First-principles data

SevenNet-l3i5+D3(BJ) (machine-learned potential) predicts that Sc2GaN3 [I4/mmm] has a volume of 10.8 Å³ per atom.
RPBE predicts that TaCo2Ni7 [P4/nmm] (compare: mixture) has a volume in RPBE of 11.84 Å³ per atom, a formation energy in RPBE of -0.122 eV per atom and a largest moment on an atom in RPBE of 1.94 μB.
r2SCAN gives C14 Laves phase LuRe2 a density of 16.92 g/cm³, an energy above competing phases of -201 meV/atom, a cohesive energy of 6.82 eV/atom and a states at Fermi level of 0.68 per eV per atom.
LAK gives chalcopyrite ZnSiP2 [I-42d] a density of 3.32 g/cm³ and an energy above competing phases of -147 meV/atom. Experimentally, it has a density of 3.39 g/cm³ (X-ray).
r2SCAN+rVV10 predicts that ErOI [P4/nmm] has a density of 7.51 g/cm³ and an energy above competing phases of -135 meV/atom.
rev-vdW-DF2 gives a two-dimensional crystal of alpha-GeSe (2-layer slab) a cleavage energy of 0.50 J/m².
r2SCAN+rVV10 predicts that Ge2SiC [P-4m2] (biaxially strained by +3% in the (001) plane) has a density of states within about 0.2 eV of the Fermi level of 0.041 states/eV per atom, an energy relative to the unstrained cell of 19.29 meV/atom and a mean in-plane stress, positive in tension of 6.017 GPa.
LDA predicts that CdI2-type VTe2 has a density of states within about 0.2 eV of the Fermi level of 0.874 states/eV per atom, a mean Fermi velocity of 2.919 10⁵ m/s, a spin polarisation near the Fermi level of -0.57 % and a largest spin moment on one atom of 0.231 μB.